DFT results

Calculations on CaPt2Ga5 (Immm) with r2SCAN yield a plasma frequency ω_p of 5.18 eV, a v_F,rms of 8.76 ×10⁵ m/s, a product of electrical resistivity ρ and carrier mean free path λ of 17.0 ×10⁻¹⁶ Ω m², an ω_p,min of 4.60 eV, a plasma frequency along the direction where it is highest of 5.69 eV and a product of bulk resistivity and mean free path (ρ_0λ) along the optimal axis of 13.9 ×10⁻¹⁶ Ω m².
With r²SCAN+rVV10, we obtain for rock salt hafnium carbide (Fm-3m) a K_0 of 250 GPa. In experiments on it, the bulk modulus is 243 GPa (rock salt, single crystal, from measured single-crystal elastic constants).
With r2SCAN, we obtain for MnAlW₂O₈ (P-1) a magnetic transition temperature (MFA) of 291 K, a Curie-Weiss temperature θ_CW of -73 K, a magnon energy bandwidth of 270 meV and a highest magnon speed of 7.9 km s⁻¹.
With r²SCAN+rVV10, we obtain for Ba₃In₂I₈ (C2/m) a centre of gravity of the occupied I 5p states with respect to the top of the valence band of -1.81 eV.
Calculations on CaAg5In (I-4m2) with r2SCAN yield an imaginary dielectric function ε_2 (interband only) at 3 eV of 5.4 and an imaginary dielectric function ε_2 (interband only) at 5 eV of 4.1.
With r²SCAN+U, we obtain for Zn2Fe3CrO8 (R-3m) a modulus of rigidity (G) of 75.6 GPa, a tensile modulus of 200 GPa, a lateral contraction ratio ν of 0.32, a density of 5.33 g/cm³, a bulk modulus −V(∂P/∂V) of 188 GPa and a Ranganathan–Ostoja-Starzewski anisotropy index of 0.34.
Calculations on Cu₂MnAl Heusler alloy (100) (a half layer of Cu termination above MnAl) with r2SCAN yield a sphere-integrated magnetisation of the outermost manganese atoms of 3.88 μB.
With r2SCAN, we obtain for Mg₃PdGa₃ (20-1) (C2/m) (Mg termination above Mg and Mg) an E_vac − E_F of 3.49 eV.
Calculations on Ba₄Bi₃CuO₁₂ (I4/mmm) with r²SCAN+U yield a formation energy from the elements of -1.97 eV per atom.
With HSE06 with spin–orbit coupling, we obtain for electrons in platinum disulfide (R-3m) a thermoelectric power at 600 K and a carrier density of 1e+18 cm⁻³ of -714 μV K⁻¹, a thermoelectric power at 600 K and a carrier density of 1e+19 cm⁻³ of -516 μV K⁻¹, a thermoelectric power at 600 K and a carrier density of 1e+20 cm⁻³ of -321 μV K⁻¹ and a thermoelectric power at 600 K and a carrier density of 1e+21 cm⁻³ of -144 μV K⁻¹.
With r2SCAN, we obtain for 10H-silicon carbide (P3m1) (remark: signs depend on the cell's orientation) a r51 of 0.28 pm/V, a r13 of 0.27 pm/V and a r22 of 0.00 pm/V.
With LDA, we obtain for ordered SiSe₁.₅S₀.₅ (P2₁) a volume per atom of 24.1 A^3/atom.
Calculations on Ti3TaIr2 (P4/mmm) with r2SCAN yield an imaginary dielectric function ε_2 (interband only) at 3 eV of 18 and an imaginary dielectric function ε_2 (interband only) at 5 eV of 13.
Calculations on KAu₃Sn₃ (010) (Pmmn) (11.5 Å thick film) with LDA yield a γ_surf of 0.89 J m⁻².
With r2SCAN, we obtain for Sc2Pt2Au (P4/mbm) a free-carrier plasma energy without interband screening of 4.49 eV, a smallest principal Drude plasma energy ħω_p of 4.09 eV, a lowest plasmon energy ħω_pl of 11.39 eV, a localised surface plasmon Q factor (−ε_1/ε_2) for 633 nm light of 0.29, a fraction of incident sunlight absorbed by an opaque specimen of 40 % and a visible transmittance T_vis at a film thickness of 10 nm of 31 %.
Calculations on P42/nmc ZrO2(100) on Fd-3m Si(100) with r²SCAN+rVV10 yield a work per unit area to separate the interface into two free surfaces of 1.53 J m⁻², a smallest cross-interface atomic separation of 1.70 Å and a potential step due to the interface dipole of -1.87 eV.